Na2O (Pn-3m) by r2SCAN → volume of the conventional unit cell (Z = 2) 124.4 Å³
La2CrNiO6 (R-3) by PBEsol → volume of the conventional unit cell (hexagonal axes, 30 atoms) 340.2 Å³, volume per atom 11.34 Å³
rhombohedral Al4Ir2RuLa (No. 166) by r2SCAN → volume of the conventional unit cell (hexagonal axes) 416.4 Å³, number of atoms in the cell 24
HfPt2Se3Te3 (Cm) by r2SCAN+D3(BJ) → volume of the conventional unit cell (18 atoms) 456.5 Å³, volume per atom 25.36 Å³
orthorhombic TiZr3O8 (No. 71) by PBEsol → volume of the conventional unit cell 291.1 Å³, number of formula units Z 2
tetragonal Ti2CuLaO6 (No. 123) by CHGNet 0.3.0 (machine-learned potential) → volume of the conventional unit cell (10 atoms) 118.6 Å³, volume per atom 11.86 Å³
rhombohedral Ge2S3 (No. 148) by rev-vdW-DF2 → volume of the conventional unit cell (hexagonal axes) 618.5 Å³, number of formula units Z 6
hexagonal CuNiSr2 (No. 194) by r2SCAN+rVV10 → volume of the conventional unit cell (Z = 2) 234.7 Å³
SrCo2As2 (I4/mmm) by PET-OMat-S (machine-learned potential) → volume of the conventional unit cell (10 atoms) 183.4 Å³
Sc2GeO4 (Fd-3m) by BEEF-vdW → volume of the conventional unit cell (56 atoms) 760.4 Å³
trigonal Al5Ga3N7P (No. 156) by MS1 → volume of the conventional unit cell (Z = 1) 187.6 Å³
L12 AlCu3 (No. 221) by LAK → volume of the conventional unit cell 50.73 Å³, number of atoms in the cell 4, volume per atom 12.68 Å³